Computed values

We ran DFT (r2SCAN) on CeHfGeO6 (P312) and found that its volume is 12.6 Å3/atom. When calcium diazenide (I4/mmm) is calculated with DFT (r2SCAN), the volume is 12.9 Å3/atom. We ran hybrid DFT (HSE06) on LiTaO2 (P6_3/mmc) and found that its volume is 9.4 Å3/atom. We ran DFT (r2SCAN) on MgBeSe2 (Pna2_1) and found that its volume is 21.4 Å3/atom. We ran r2SCAN+rVV10 on FeSi2P4 (Pnnm) and found that its volume is 15.7 Å3/atom. We ran PET-OMAD-S (machine-learned potential) on CN (Pnnm) and found that its volume is 6.2 Å3/atom. When AgSnSb (F-43m) is calculated with r2SCAN+rVV10, the volume is 25.9 Å3/atom. We ran r2SCAN+rVV10 on Cs4TcSiS6 (P1) and found that its volume is 32.9 Å3/atom. When sulfur dichloride (P2_12_12_1) is calculated with r2SCAN+rVV10, the volume is 25.2 Å3/atom. When LaV3O6 (C2/m) is calculated with r2SCAN+U, the volume is 12.9 Å3/atom. When CuCdGaS3 (Cm) is calculated with DFT (r2SCAN), the volume is 20.7 Å3/atom. We ran DFT (r2SCAN) on CoAu5 (P4/mmm) and found that its volume is 16.6 Å3/atom. We ran r2SCAN+rVV10 on Zn3Te2S (Cc) and found that its volume is 24.9 Å3/atom. We ran HSE03+SOC on K5AuO2S (P4/mmm) and found that its volume is 27.8 Å3/atom. We ran DFT (r2SCAN) on FeNi15Zn4 (P4/mmm) and found that its volume is 11.0 Å3/atom. When CeFeGe3 (I4mm) (pressurized to 5 GPa) is calculated with PET-OMat-S (machine-learned potential), the volume is 17.5 Å3/atom.